Sc₂CoAg in P4/mmm by PBEsol+DMFT → γ 12.128 mJ/(mol K²)
Nb₂Re₇ in P3̄m1 by PBEsol+DMFT → γ 16.983 mJ/(mol K²)
Rh₂Co₁₂NiPt in I4/mmm by PBEsol+DMFT → γ 199.2 mJ/(mol K²)
Ti₄Cu₃Ag₃ in Amm2 by PBEsol+DMFT (remark: not the ground state) → γ 49.57 mJ/(mol K²)
Co3Pt4Cu5 in P3m1, -1.5% uniaxial strain along [11-20] by PBEsol+DMFT → γ 117.91 mJ/(mol K²)
NiS2 in Pnnm by PBEsol+DMFT → γ 10.944 mJ/(mol K²)
MgCu2-type ZrFe₂, in the NpFe₂ lattice by PBEsol+DMFT → γ 23.376 mJ/(mol K²)
Co4Al3Ni3 in P3m1 by PBEsol+DMFT → γ 79.31 mJ/(mol K²)
ZrCo₂P₂ in P3̄m1, at 4.5 gigapascals by PBEsol+DMFT → γ 13.325 mJ/(mol K²)
Ru₃Ge in Fm3̄m, in the Fe₃Ge lattice by PBEsol+DMFT → γ 16.620 mJ/(mol K²)
Fe₂GaC in P6̄m2, -2% equibiaxial strain in (101̄0) by PBEsol+DMFT → γ 29.560 mJ/(mol K²)
Fe₃GaSi₂ in P6/mmm, -0.8% equibiaxial strain in (0001) by PBEsol+DMFT → γ 99.66 mJ/(mol K²)